{"formula": "CuZnO2", "sg": "Ima2", "xc": "PBE", "conventional cell volume (Z = 8) [Å³]": 384.4, "volume per atom [Å³]": 12.01}
{"formula": "BaTa2O3(AsO4)2", "sg": "R-3m", "xc": "r²SCAN", "conventional cell volume (hexagonal axes, 48 atoms) [Å³]": 745.9}
{"formula": "Ba2CuZnAl2", "sg": "P-6m2", "xc": "r²SCAN", "volume of the conventional unit cell (6 atoms) [Å³]": 173.6}
{"formula": "AcSnRuO6", "sg": "P-31c", "xc": "r²SCAN", "cell volume [Å³]": 262.8, "number of atoms in the cell": 18}
{"formula": "titanium orthosilicate", "sg": "I-4m2", "xc": "PBE", "remark": "doubtful: the cell's symmetry or starting geometry may have kept it from a lower structure", "cell volume (12 atoms) [Å³]": 251.8, "volume per atom [Å³]": 20.98}
{"formula": "Cs2TiIBr4Cl", "sg": "I4mm", "xc": "MS1", "unit-cell volume (18 atoms) [Å³]": 695.0}
{"formula": "scandium tantalate", "sg": "Cmc2_1", "xc": "MACE-MPA-0 (machine-learned potential)", "volume of the conventional unit cell (24 atoms) [Å³]": 312.8, "volume per atom [Å³]": 13.03}
{"formula": "GeC7", "sg": "P-43m", "xc": "PET-OMAD-S (machine-learned potential)", "volume of the unit cell (8 atoms) [Å³]": 56.55, "volume per atom [Å³]": 7.069}